First-principles data

GeIrO4 (space group Cmmm) was studied in r2SCAN, where its partial DOS of Ge 4s states at EF per eV and Ge atom equals 0.009, its partial DOS of Ge 4p states at EF per eV and Ge atom equals 0.013, its partial DOS of Ir 5d states at EF per eV and Ir atom equals 0.80 and its partial DOS of O 2p states at EF per eV and O atom equals 0.15.

Cu3Te2S2 (space group C2/m) was studied in r2SCAN, where its Cu 3d electron count per atom (filled states) equals 9.6, its EF-referenced center of mass of the occupied Cu 3d partial DOS equals -2.54 eV, its Te 5s electron count per atom (filled states) equals 1.9, its EF-referenced center of mass of the occupied Te 5s partial DOS equals -11.65 eV, its Te 5p electron count per atom (filled states) equals 4.1 and its EF-referenced center of mass of the occupied Te 5p partial DOS equals -3.47 eV.

Within r2SCAN, LaScZn2Al2 (space group P-3m1) is found to have an average Bader volume of La of 25.3 Å3, an average Bader volume of Sc of 12.0 Å3, an average Bader volume of Zn of 24.8 Å3 and an average Bader volume of Al of 19.0 Å3.

In2AlGa5Sb2As6 (space group Fmm2) was studied in PET-OMat-S (machine-learned potential), where its longitudinal acoustic velocity (polycrystalline average) equals 4.291 km/s, its shear sound speed (polycrystalline) equals 2.456 km/s and its ΘD (elastic) equals 271.6 K.

LaRh2IrB (space group P4/mmm) was studied in r2SCAN, where its L* equals 77, its a* (CIELAB colour) equals -2, its yellowness (b*) equals 0.00 and its C* (CIELAB color) equals 2.

Na5Ti2F13 (space group C2/m) was studied in HSE06, where its computed minimum direct energy gap equals 6.28 eV and its computed Eg^SOC equals 6.23 eV.

Within r2SCAN, Ti3VPd (space group Ima2) is found to have a mean sphere-integrated spin moment per V atom of 0.30 μB.

I-42m Zr3GeO8(001) covered by I-42m Cu2ZnGeS4(001) was studied in r2SCAN+rVV10 with HSE06 band edges, where its valence-band offset (Cu2ZnGeS4 minus Zr3GeO8) equals 4.11 eV and its conduction-band offset (Cu2ZnGeS4 minus Zr3GeO8) equals 0.0588 eV.

A substitutional bromine impurity at the tellurium site (BrTe) (next to 2 Cd and 2 Zn) in Cd3Zn2SeTe4 (space group F222) (1 in every 12 substituted) was studied in HSE06 (remark: doubtful: it includes the strain energy of another functional's geometry), where its substitution energy E_sub equals 1.0 eV.

Within r2SCAN+U, SrNi4O8 (space group R-3m) is found to have a strontium electric field gradient (Vzz) of -17.9 ×10²¹ V/m², an electric field gradient asymmetry η at the strontium nucleus of 0.00, an unsigned quadrupole coupling constant (QCC) of Sr of 132 MHz and a highest zero-field quadrupole resonance frequency of the Sr nuclei of 22.0 MHz.

Within r2SCAN with HSE06 band edges, N on Se's site in Al2GeSe (space group I-42d) is found to have a (−/0) thermodynamic transition level above the valence band edge of 0.05 eV and a (−/0) thermodynamic transition level below the conduction band edge of 1.76 eV.

Within PBEsol, Ca2YMg3 (space group P4/mmm) is found to have a lowest Γ-point phonon frequency excluding acoustic modes (imaginary reported as negative) of 89.80 cm⁻¹, a phonon-limited basal-plane resistivity at 300 K of 29.92 μΩ-cm, a c-axis ρe-ph at 300 K of 34.90 μΩ-cm, an electron-phonon coupling constant λ of 0.365 and an electron mean free path at 300 K of 5.338 nm.

Mo2Te3Se (space group P3m1) was studied in r2SCAN + spin-orbit coupling (remark: The undoped crystal's own electrons and holes change the coefficient by 10 μV/K or more up to 10¹⁸ per cm³ at 600 K and up to 10¹⁹ at 900 K, and the second set's often at heavier doping and lower temperature too. Those values, of which some even have their sign reversed, hang on the gap, and on giving electrons and holes the same relaxation time. r2SCAN usually makes a gap too narrow. HSE06 gives these bands a gap of 0.95 eV), where its intrinsic thermopower at 300 K equals -369 uV/K, its intrinsic thermopower at 600 K equals -189 uV/K and its intrinsic thermopower at 900 K equals -122 uV/K.

Cs2RbTlF6 (space group Fm-3m) was studied in r2SCAN, where its convex hull distance ΔE_hull equals 7 meV atom⁻¹, its cohesive energy equals 3.60 eV/atom, its density equals 5.02 g/cm3 and its ΔEf with SOC equals -2.644 eV/atom.

scandium oxysulfide (Sc2O2S) (space group P63/mmc) (absolute temperature 600 K) was studied in r2SCAN, where its frequency at 50% cumulative lattice thermal conductivity for 100 nm grains equals 157 cm⁻¹ and its frequency at 90% cumulative lattice thermal conductivity for 100 nm grains equals 317 cm⁻¹.

SiSe2 (space group I-42d) was studied in HSE06, where its computed E_gap equals 3.3 eV. Experiment gives SiSe2 (phase not stated) a band gap of 2.4 eV.